Simulation summary

YCo2ScO6 (space group P31m, #157); r²SCAN; cell volume V (Z = 3) 339.6 Å³; volume per atom 11.32 Å³
BaFe2Si (space group P63/mmc, #194); HSE06 (remark: doubtful: the cell isn't fully relaxed); unit cell volume (Z = 2) 183.4 Å³
CoAl2TeO8 (space group Cmmm, #65); PBEsol; unit cell volume 227.5 Å³; number of atoms in the cell 24; volume per atom 9.481 Å³
FePtPdNi (space group Pmm2, #25); MACE-MPA-0 (machine-learned potential); volume of the conventional unit cell (12 atoms) 165.2 Å³
InSeF (space group C2/m); vdW-DF-cx; volume of the unit cell 258.6 Å³; number of atoms in the cell 12
Cd4S3Se (space group I4/mmm, #139); r2SCAN+SOC; unit cell volume 335.1 Å³; number of formula units Z 2
VSbF8 (space group C2); r2SCAN+rVV10; unit cell volume 277.6 Å³; number of atoms in the cell 20
Pt3Pd4Sn (space group C2/m, #12); PET-OMat-S (machine-learned potential); conventional cell volume 255.1 Å³; number of atoms in the cell 16
LaSmSb (space group I4/mmm); r²SCAN; conventional cell volume (Z = 4) 383.9 Å³; volume per atom 31.99 Å³
Y2WN4 (space group Fddd); PBEsol; volume of the unit cell (Z = 8) 817.3 Å³; volume per atom 14.59 Å³
PbZrO3 (space group Imma, #74); r2SCAN+rVV10; cell volume (20 atoms) 280.5 Å³; volume per atom 14.03 Å³
SbAsI6 (space group R3, #146); MACE-MPA-0+D3(BJ) (machine-learned potential); cell volume (hexagonal axes, Z = 3) 902.3 Å³; volume per atom 37.60 Å³